{"compound": "MoBiO₄F", "space_group": "C2/m, #12", "method": "r²SCAN", "frequency of the highest phonon mode [cm⁻¹]": 980, "highest zone-centre LO frequency [cm⁻¹]": 980, "DOS-weighted average phonon frequency ω_av [cm⁻¹]": 320, "Debye characteristic temperature from the first moment of the phonon spectrum [K]": 613, "maximum phonon gap width Δω_max [cm⁻¹]": 309, "zero-point energy (ZPE) [meV atom⁻¹]": 59.5}
{"compound": "BiIrY", "space_group": "P-62m, #189", "method": "r²SCAN", "Y 4d PDOS at E_F (states/eV/Y atom)": 0.37, "Ir 5d PDOS at E_F (states/eV/Ir atom)": 0.63, "Bi 6s PDOS at E_F (states/eV/Bi atom)": 0.090, "Bi 6p PDOS at E_F (states/eV/Bi atom)": 0.27}
{"compound": "Al₄Cd₃MgAc₂", "space_group": "P-4m2, #115", "method": "GGA-PBEsol", "B_0 [GPa]": 63}
{"compound": "Al₂C₃N₆", "space_group": "R-3c, #167", "system": "Co-on-Al substitution (Co_Al)", "method": "r2SCAN with HSE06 band edges", "ZPL (e⁻ capture at q = +1) [eV]": 3.47, "d_FC (electron capture, initial charge state +1) [eV]": 0.51, "average phonon energy for electron capture in charge state +1 [meV]": 110, "lower bound on the Huang–Rhys factor S for electron capture in charge state +1": 4.6, "classical electron capture barrier for charge state +1 [eV]": 4.29, "emission peak energy for radiative electron capture in charge state +1 [eV]": 2.96}
{"compound": "Cu₈Hf₃", "space_group": "Pnma, #62", "method": "r²SCAN", "density of states at the Fermi level [per eV per atom]": 0.57}
{"compound": "Heusler Ni2MnGe", "space_group": "Fm-3m", "method": "r²SCAN", "cell volume per atom [A^3/atom]": 12}
{"compound": "H₆O₂HfF₆", "space_group": "C2/c, #15", "method": "r2SCAN+rVV10", "5d-projected electron count per Hf site in the occupied bands": 1.4, "VBM-referenced center of mass of the occupied Hf 5d partial DOS [eV]": -2.79, "2p-projected electron count per O site in the occupied bands": 5.0, "VBM-referenced center of mass of the occupied O 2p partial DOS [eV]": -3.87, "1s-projected electron count per H site in the occupied bands": 0.4, "VBM-referenced center of mass of the occupied H 1s partial DOS [eV]": -6.36}
{"compound": "La2PdCu3Zn4", "space_group": "P-4m2", "method": "r²SCAN", "interband imaginary permittivity ε″ at 3 eV": 8.0, "interband imaginary permittivity ε″ at 5 eV": 5.3}
{"compound": "P₂Te", "space_group": "C2/m, #12", "method": "r2SCAN+rVV10", "3p-projected electron count per P site in the occupied bands": 3.3, "occupied P 3p band centre relative to E_F [eV]": -4.17, "5s-projected electron count per Te site in the occupied bands": 1.9, "occupied Te 5s band centre relative to E_F [eV]": -10.85, "5p-projected electron count per Te site in the occupied bands": 4.0, "occupied Te 5p band centre relative to E_F [eV]": -2.45}
{"compound": "UCr₂O₆", "space_group": "P-31m, #162", "method": "HSE06", "theoretical E_gap [eV]": 2.7}
{"compound": "glassy InO (atomic ratio In:O = 40:60)", "system": "Si-on-O substitution (Si_O), site-averaged", "method": "HSE06", "remark": "this method failed its lab check; a learned potential made the glass; only 1 of 5 sites gave a value", "E(2+/0) - E_VBM [eV]": 2.77, "E_CBM - E(2+/0) [eV]": -0.85}
{"compound": "PdMoTi₄", "space_group": "P4/mmm, #123", "method": "r²SCAN", "average partial charge on titanium by Bader partitioning [e]": 0.75, "average partial charge on molybdenum by Bader partitioning [e]": -1.39, "average partial charge on palladium by Bader partitioning [e]": -1.61}